We ran DFT (r2SCAN) on delta′-Ti2N in No. 141 and found that its conventional cell volume is 150.8 Å³, its number of formula units Z is 4 and its volume per atom is 12.57 Å³. We ran mBEEF on orthorhombic GaAl3Mo4Zr4 in No. 38 and found that its conventional cell volume is 428.4 Å³ and its number of atoms in the cell is 24. When L10 AgSbTe2 is calculated with r2SCAN+rVV10, the conventional cell volume is 110.8 Å³ and the number of formula units Z is 1. We ran DFT (PBEsol) on orthorhombic Ga2AlP3 in No. 44 and found that its conventional cell volume is 242.6 Å³ and its number of atoms in the cell is 12. When tetragonal InSn2Au in No. 119 is calculated with hybrid DFT (HSE06), the conventional cell volume is 192.3 Å³, the number of atoms in the cell is 8 and the volume per atom is 24.03 Å³. We ran DFT (PBEsol) on rhombohedral Al5N2As3 in No. 160 and found that its conventional cell volume (hexagonal axes, Z = 3) is 519.5 Å³. We ran SevenNet-l3i5 (machine-learned potential) on cubic AlLiCs2H6 in No. 225 and found that its conventional cell volume (Z = 4) is 606.1 Å³. When monoclinic ZrYF7 in No. 4 is calculated with DFT (r2SCAN), the conventional cell volume is 278.8 Å³, the number of formula units Z is 2 and the volume per atom is 15.49 Å³.